Calculated properties

- BaPtBiO6 (space group P-31c): SevenNet-l3i5 (machine-learned potential) formation energy -1.22 eV/atom
- Y6C2Te3S (space group C2/m): DFT (r2SCAN) formation energy -1.40 eV/atom
- Fe1−xMox (x = 0.25) (space group Im-3m), randomly mixed alloy: DFT (r2SCAN) formation energy 0.12 eV/atom
- Ba5TaSb3O15 (space group P3m1): DFT (PBEsol) formation energy -2.44 eV/atom
- CdxZn1−xGeP2 (x = 0.375) (space group I-42d), randomly mixed alloy: DFT (r2SCAN) formation energy -0.23 eV/atom
- C20H24N8O6S6 (space group P-1): r²SCAN+rVV10 formation energy -0.22 eV/atom
- Na5Ca2Al(PO4)4 (space group Cc): DFT (r2SCAN) formation energy -2.74 eV/atom
- Ni3V2O8 (space group P-1): vdW-DF-cx (remark: doubtful: it includes the strain energy of another functional's geometry) formation energy -1.71 eV/atom
- MgScN (space group P3m1): DFT (r2SCAN) formation energy -1.26 eV/atom
- CaZrPt2Ga2 (space group P-3m1): DFT (r2SCAN) formation energy -1.00 eV/atom
- CsWCl6 (space group R-3): r²SCAN+U+rVV10 formation energy -1.37 eV/atom
- TiNi2Cu2 (space group Immm): DFT (r2SCAN) formation energy -0.20 eV/atom
- Pt4ZnGe2 (space group P4/mmm): hybrid DFT (HSE06) (remark: doubtful: it includes the strain energy of another functional's geometry) formation energy -0.47 eV/atom
- ordered RhAl0.5In0.5 (space group Fm-3m), 1:1 superlattice: OFR2 formation energy -0.68 eV/atom
- IrCuBe2 (space group Fm-3m): DFT (r2SCAN) formation energy -0.41 eV/atom
- Nb2V4O9 (space group P-3c1): r²SCAN+U formation energy -2.58 eV/atom
- Cd5ZnSTe5 (space group P3m1): r²SCAN+SOC formation energy -0.57 eV/atom
- LaPtSi2 (space group R-3m): DFT (PBEsol) formation energy -1.01 eV/atom
- AuSnAs (space group P3m1): TM formation energy -0.03 eV/atom
- Cs2GeCl2F2 (space group Pnma): r²SCAN+rVV10 formation energy -2.31 eV/atom
- LaMnB4 (space group Pbam): DFT (r2SCAN) formation energy -0.45 eV/atom
- Fe2PdAu (space group P4/mmm): DFT (r2SCAN) formation energy -0.03 eV/atom
- Fr2NiF6 (space group Fm-3m): DFT (PBEsol) formation energy -2.20 eV/atom
- Na4WO5 (space group P-1): DFT (r2SCAN) formation energy -2.20 eV/atom
- BSeF (space group P3m1): r²SCAN+rVV10 formation energy -1.42 eV/atom
- TiNb2Mn (space group I4/mmm): DFT (r2SCAN) formation energy 0.03 eV/atom
- Y3CuSn3 (space group C2/m): DFT (r2SCAN) formation energy -0.74 eV/atom
- Hf3Be2Ge2 (space group Immm): DFT (r2SCAN) formation energy -0.65 eV/atom
- Ti2Ta2Cr2C3 (space group C2/m): r²SCAN-L (remark: doubtful: it includes the strain energy of another functional's geometry) formation energy -0.46 eV/atom
- ZrTiTa2Mo6 (space group Amm2): DFT (LDA) (remark: doubtful: it includes the strain energy of another functional's geometry) formation energy -0.03 eV/atom
- Ni6Cu5Zn (space group Immm): DFT (r2SCAN) formation energy 0.02 eV/atom
- Na2Li2CaBi2 (space group R-3m): optB88-vdW formation energy -0.65 eV/atom